Computed values

compound	symmetry	method	result
La1 O6 Sr2 Ta1	R$\bar{3}$, #148	r²SCAN	unit-cell volume (hexagonal axes) 457.4 Å³; number of formula units Z 3
Mg1 Pt3	Fmmm, #69	r²SCAN	unit cell volume 245.9 Å³; number of atoms in the cell 16; volume per atom 15.37 Å³
Cu3 Ta4	P6/mmm, #191	EAM (force field)	volume of the unit cell 107.5 Å³; number of formula units Z 1; volume per atom 15.36 Å³
Ti2MnFeRuCu	P4/nmm	r²SCAN	unit cell volume (Z = 4) 325.7 Å³
Al3 Bi1 La2 O9	P$\bar{3}$m1, #164	MACE-MPA-0 (machine-learned potential)	unit cell volume 166.5 Å³; number of atoms in the cell 15
pyrite-type MnTe2	Pa-3	vdW-DF-cx	conventional cell volume 268.8 Å³; number of formula units Z 4
Ga1 Pd5 Sb1	P4/mmm, #123	r²SCAN	volume of the unit cell (7 atoms) 115.6 Å³; volume per atom 16.52 Å³
Al1 Cu2 Ga1 S4	I$\bar{4}$, #82	r²SCAN	unit cell volume 295.3 Å³; number of formula units Z 2; volume per atom 18.46 Å³
In2PAs	P3m1	PET-OMAD-S+D3(BJ) (machine-learned potential)	volume of the conventional unit cell 103.9 Å³; number of formula units Z 1
Tl2In3P3S3	Pm	PET-OMAD-S+D3(BJ) (machine-learned potential)	conventional cell volume (11 atoms) 282.7 Å³
Ag1 K1 O1	F$\bar{4}$3m, #216	MACE-MPA-0 (machine-learned potential)	cell volume 232.9 Å³; number of formula units Z 4
Hf1 Ni2 Si3	I4/mmm, #139	r²SCAN	unit cell volume 330.0 Å³; number of formula units Z 4
Al2 Mg1 Te4	I$\bar{4}$, #82	LDA	volume of the unit cell 433.4 Å³; number of atoms in the cell 14
Ag4 Au1	I4/mmm, #139	HSE12s	unit-cell volume (10 atoms) 177.7 Å³
Ag1 Ga1 Zn2	R3m, #160	LDA	cell volume (hexagonal axes, 12 atoms) 181.5 Å³; volume per atom 15.12 Å³
Ag3 Sb1 Te4	Pm$\bar{3}$m, #221	GGA-PBEsol	cell volume V (8 atoms) 202.5 Å³
F17 Hf1 O1 V3	Pc, #7	r2SCAN+U+rVV10	unit-cell volume 549.6 Å³; number of atoms in the cell 44
O2 Si1	P2$_{1}$3, #198	PBE+D3(BJ)	unit-cell volume 327.5 Å³; number of atoms in the cell 24
Mg2 O3 Zn1	P$\bar{3}$m1, #164	r2SCAN+rVV10	unit-cell volume (Z = 1) 56.22 Å³
ordered Hf$_{0.5}$Zr$_{0.5}$Si	Cmmm, #65	PET-OMAD-S (machine-learned potential)	unit-cell volume 138.7 Å³; number of atoms in the cell 8
HP3-SiS$_{2}$	-	WC	volume of the conventional unit cell 260.0 Å³; number of formula units Z 4; volume per atom 21.67 Å³
Ba4Bi2PN	Amm2	GGA-PBEsol	unit cell volume 551.0 Å³; number of atoms in the cell 16; volume per atom 34.44 Å³
B6 Cr1 Fe1 Sc1	Imm2, #44	GGA-PBE	volume of the unit cell 154.4 Å³; number of atoms in the cell 18
As2 Bi4 S1 Se3	Cm, #8	r²SCAN	cell volume V 565.3 Å³; number of formula units Z 2